[r2SCAN+rVV10 with HSE06 band edges] PdSe2(001) [Pbca] grown on BaSnO3(100) [Pm-3m]: VBO (PdSe2 relative to BaSnO3) = 1.32 eV
[DFT-r2SCAN] tetragonal ZrMn2Ga5 in I4/mmm: ΔH_f = -0.37 eV per atom
[DFT-r2SCAN] rhombohedral Sr3Cu2O4 in R-3m: V/N = 14.5 Å³ per atom
[optPBE-vdW] orthorhombic HgZnS2 in Pmn21 (remark: without LO-TO splitting): top zone-centre optical mode = 299 cm⁻¹
[derived from AMSET without the carriers' screening of phonons (r2SCAN's bands fitted to HSE06's, with spin-orbit coupling), and from the phonons' Boltzmann equation (r2SCAN)] orthorhombic MgSiAsP in I212121: p-type zT_max at 900 K with κ_lat extrapolated from 300 K = 0.268
[r2SCAN+rVV10 shifted to the HSE06 gap] tetragonal Fr3Ca2I2Cl5 in I4/mmm: RI (long-wavelength limit) = 1.75, optical dielectric constant = 3.07, RI at 589 nm = 1.78, Δn (long-wavelength limit) = 0.013, Δn at 589 nm = 0.016, Abbe number V_d = 35
[DFT-HSE06] orthorhombic Ho2CrS4 in Pca21 (remark: 4f levels left out): theoretical bandgap = 1.22 eV
[DFT-HSE06] rhombohedral K3Tl3VBr8 in R-3m: magnitude of the largest V magnetic moment within atomic spheres = 2.63 μ_B
[DFT-r2SCAN] tetragonal BaPd2InSn in P4/nmm: V/N = 24.6 Å³ per atom
[r2SCAN+rVV10] BaAg5(0001) [P6/mmm] on top of Ga2AsP(100) [P-4m2] [zincblende (110)]: shortest film–substrate distance = 2.56 angstrom, interface dipole potential = -2.19 eV
[DFT-r2SCAN] La2Ir4GaSi3 in P-4m2: volume-specific absorption cross-section σ_abs/V of a small sphere in H₂O (400–700 nm) = 16 μm²/μm³, volume-specific absorption cross-section σ_abs/V of a small sphere in H₂O (700–1350 nm) = 5.5 μm²/μm³
[DFT-r2SCAN] Ba7Nb(BO3)6 in R-3: phonon free energy at 50 K = 81 meV per atom, phonon free energy at 100 K = 79 meV per atom, phonon free energy at 200 K = 67 meV per atom, phonon free energy at 298 K = 47 meV per atom, phonon free energy at 600 K = -46 meV per atom, phonon free energy at 1000 K = -221 meV per atom
[DFT-r2SCAN] tetragonal La6PdAg in I4/mmm: real part of the dielectric constant at a wavelength of 633 nm = -6.8, ε″(633 nm) = 19
[r2SCAN+rVV10] melt-quenched amorphous Sn–Zn–Hf–O (22.5 at.% Sn, 8.7 at.% Zn, 5.1 at.% Hf and 63.8 at.% O) (remark: a learned potential made the glass; this method failed its lab check; its conductivities tend to be low): Allen–Feldman (AF) thermal conductivity at T = 300 K = 0.808 W m⁻¹ K⁻¹, thermal diffusivity D at T = 300 K = 0.319 mm²/s
[r2SCAN+D3(BJ)] triclinic ZrMo3S4Se2Te2 in P1: theoretical bandgap = 0.00 eV
[DFT-PBEsol] orthorhombic Nb2TiN3 in Immm, (100) plane strained biaxially by -1.5%: V/N = 9.9 Å³ per atom
[r2SCAN+rVV10 with HSE06 band edges] monoclinic Cu2Al2Te3Se in C2, Mg substituting for Al, under the most favorable growth conditions for the defect: defect formation energy at mid-gap = 0.23 eV
[DFT-r2SCAN] hexagonal Ba3Sr2InAl5 in P-6m2: V_zz(Sr) = -3.02 ×10²¹ V/m², strontium electric field gradient (EFG) asymmetry parameter = 0.00, Sr quadrupolar coupling constant C_Q (absolute value) = 22.3 MHz, highest Sr NQR frequency = 3.72 MHz
[Boltzmann equation in r2SCAN+rVV10] orthorhombic K2CuNbS4 in Fddd: coherence fraction κ_C/(κ_P + κ_C) at 300 K from r2SCAN BTE calculations = 19.81 %, highest-to-lowest directional ratio of lattice thermal conductivity κ_l at 300 K obtained by solving the BTE with r2SCAN force constants = 3.36, minimum over directions of the lattice thermal conductivity κ_l at 300 K from r2SCAN Boltzmann transport = 0.48 W m⁻¹ K⁻¹, average phonon linewidth-to-frequency ratio at 300 K from the Boltzmann transport equation with r2SCAN = 5.12 %, κ_l,avg (300 K, phonon BTE, r2SCAN) = 0.90 W m⁻¹ K⁻¹
[PBE0] wurtzite AlN in P63mc, complex formed by Zn substituting for Al and S substituting for N: pairing energy (S_N (q = +1) + Zn_Al (q = 0) → (S_N–Zn_Al) (q = +1), positive = bound) = 0.45 eV, pairing energy (S_N (q = +1) + Zn_Al (q = -1) → (S_N–Zn_Al) (q = 0), positive = bound) = 1.02 eV
[r2SCAN+rVV10] hexagonal SrPdTe in P-6m2: elastic modulus c11 = 125 GPa, elastic modulus c12 = 75.5 GPa, elastic modulus c13 = 26.8 GPa, elastic modulus c33 = 83.1 GPa, elastic modulus c44 = 24.1 GPa
[DFT-HSE06] Sn substituting for Ge at the Al(001)/Ge(001) interface, 1.55 × 10¹⁴ atoms per square centimeter (remark: an idealized interface; the same calculation in r2SCAN failed its lab check): relative energy when substituting for Ge in the bulk-like region of Ge (main interface site = 0) = 0.18 eV, energy for Ge-site substitution in the third atomic layer of Ge with respect to the main interfacial site = 0.15 eV, E(Ge site, 2nd atomic layer of Ge) − E(main interface site) = 0.00 eV, energy of the substitutional solute in the first atomic layer on the Ge side, relative to the primary interface site = 0.02 eV
[r2SCAN+rVV10] triclinic C28H32Cl2MnN8O2 in P-1: V_zz(Mn) = 3.85 ×10²¹ V/m², manganese electric field gradient (EFG) asymmetry parameter = 0.12, Mn quadrupolar coupling constant C_Q (absolute value) = 30.7 MHz, highest Mn NQR frequency = 9.18 MHz, V_zz(O) = -13.6 ×10²¹ V/m², oxygen electric field gradient (EFG) asymmetry parameter = 0.68
[DFT-r2SCAN] a-FeB (atomic ratio Fe:B = 85:15) (remark: a learned potential made the glass; this method failed its lab check): lattice thermal conductivity at 300 K = 0.94 W m⁻¹ K⁻¹